DFT results

DFT-PBEsol gives CdBeSe$_{2}$ (I$\bar{4}$2d, #122) a cell volume (16 atoms) of 347.8 Å³.